With DFT-r2SCAN, we obtain for Co3Ge (Pm-3m) an interband ε2 (3 eV) of 9.7 and an interband ε2 (5 eV) of 11.
With r2SCAN+rVV10, we obtain for Zr2SbSe2 (R-3m) an interband ε2 (0.5 eV) of 27, an interband ε2 (0.75 eV) of 24, an interband ε2 (1 eV) of 13, an interband ε2 (1.25 eV) of 10, an interband ε2 (1.5 eV) of 9.0 and an interband ε2 (2 eV) of 9.7.
With DFT-r2SCAN, we obtain for Al4Au2LaGe (P4/nmm) an interband ε2 (0.5 eV) of 53, an interband ε2 (0.75 eV) of 40, an interband ε2 (1 eV) of 25, an interband ε2 (1.25 eV) of 21, an interband ε2 (1.5 eV) of 17 and an interband ε2 (2 eV) of 17.
With DFT-r2SCAN, we obtain for Bi2Pd5Ba (Immm) an interband ε2 (3 eV) of 9.0 and an interband ε2 (5 eV) of 6.6.
With DFT-r2SCAN, we obtain for Al5Zr3 (I4/mmm) an interband ε2 (3 eV) of 17 and an interband ε2 (5 eV) of 13.
Calculations on Ga3CuNi5 (P63/mcm) with DFT-r2SCAN yield an interband ε2 (0.5 eV) of 85, an interband ε2 (0.75 eV) of 47, an interband ε2 (1 eV) of 30, an interband ε2 (1.25 eV) of 23, an interband ε2 (1.5 eV) of 18 and an interband ε2 (2 eV) of 10.
Calculations on Ga5InNi2 (Immm) with DFT-r2SCAN yield an interband ε2 (0.5 eV) of 65, an interband ε2 (0.75 eV) of 64, an interband ε2 (1 eV) of 53, an interband ε2 (1.25 eV) of 41, an interband ε2 (1.5 eV) of 33 and an interband ε2 (2 eV) of 28.
Calculations on GaMoVC (P-3m1) with DFT-r2SCAN yield an interband ε2 (3 eV) of 17 and an interband ε2 (5 eV) of 10.
Calculations on Sn3Pt2RuLa3 (P-62m) with DFT-r2SCAN yield an interband ε2 (0.5 eV) of 33, an interband ε2 (0.75 eV) of 19, an interband ε2 (1 eV) of 18, an interband ε2 (1.25 eV) of 19, an interband ε2 (1.5 eV) of 21 and an interband ε2 (2 eV) of 17.
Calculations on Al4Ag3MgCa2 (P-4m2) with DFT-r2SCAN yield an interband ε2 (3 eV) of 8.6 and an interband ε2 (5 eV) of 3.6.
With DFT-r2SCAN, we obtain for Ni2IrSb (P4/mmm) an interband ε2 (3 eV) of 15 and an interband ε2 (5 eV) of 8.3.
With DFT-r2SCAN, we obtain for Au5Sb (C2/m) an interband ε2 (3 eV) of 9.6 and an interband ε2 (5 eV) of 5.9.
With DFT-r2SCAN, we obtain for SnPd14Te (P4/mmm) an interband ε2 (0.5 eV) of 129, an interband ε2 (0.75 eV) of 63, an interband ε2 (1 eV) of 41, an interband ε2 (1.25 eV) of 35, an interband ε2 (1.5 eV) of 25 and an interband ε2 (2 eV) of 19.
With DFT-r2SCAN, we obtain for MgRuSi (I4mm) an interband ε2 (0.5 eV) of 0.00, an interband ε2 (0.75 eV) of 0.06, an interband ε2 (1 eV) of 2.7, an interband ε2 (1.25 eV) of 7.8, an interband ε2 (1.5 eV) of 16 and an interband ε2 (2 eV) of 21.
Calculations on Zn4Ag2Ti (Cmmm) with DFT-r2SCAN yield an interband ε2 (3 eV) of 16 and an interband ε2 (5 eV) of 4.6.
With DFT-r2SCAN, we obtain for ZrHf2MgN (P4/mmm) an interband ε2 (3 eV) of 15 and an interband ε2 (5 eV) of 6.0.
With DFT-r2SCAN, we obtain for C15 ZrFe2 (Fd-3m) an interband ε2 (3 eV) of 15 and an interband ε2 (5 eV) of 11.
Calculations on IrRu5Tc2 (Amm2) with DFT-r2SCAN yield an interband ε2 (0.5 eV) of 160, an interband ε2 (0.75 eV) of 78, an interband ε2 (1 eV) of 45, an interband ε2 (1.25 eV) of 36, an interband ε2 (1.5 eV) of 37 and an interband ε2 (2 eV) of 49.
Calculations on PtNi4Sc5 (P4/mmm) with DFT-r2SCAN yield an interband ε2 (3 eV) of 10 and an interband ε2 (5 eV) of 12.
With DFT-r2SCAN, we obtain for Al5Ni4Nb (P4/mmm) an interband ε2 (0.5 eV) of 75, an interband ε2 (0.75 eV) of 33, an interband ε2 (1 eV) of 24, an interband ε2 (1.25 eV) of 18, an interband ε2 (1.5 eV) of 19 and an interband ε2 (2 eV) of 15.
Calculations on SnK2RbSb3 (Cm) with r2SCAN+rVV10 yield an interband ε2 (3 eV) of 15 and an interband ε2 (5 eV) of 6.0.
With DFT-r2SCAN, we obtain for Mo7V (R-3m) an interband ε2 (0.5 eV) of 29, an interband ε2 (0.75 eV) of 24, an interband ε2 (1 eV) of 27, an interband ε2 (1.25 eV) of 31, an interband ε2 (1.5 eV) of 34 and an interband ε2 (2 eV) of 28.
Calculations on TaZr2C3 (I4/mmm) with DFT-r2SCAN yield an interband ε2 (0.5 eV) of 12, an interband ε2 (0.75 eV) of 15, an interband ε2 (1 eV) of 6.7, an interband ε2 (1.25 eV) of 6.5, an interband ε2 (1.5 eV) of 6.3 and an interband ε2 (2 eV) of 7.7.
With DFT-r2SCAN, we obtain for AlGaZn6Ba2 (C2/m) an interband ε2 (0.5 eV) of 83, an interband ε2 (0.75 eV) of 58, an interband ε2 (1 eV) of 45, an interband ε2 (1.25 eV) of 32, an interband ε2 (1.5 eV) of 24 and an interband ε2 (2 eV) of 20.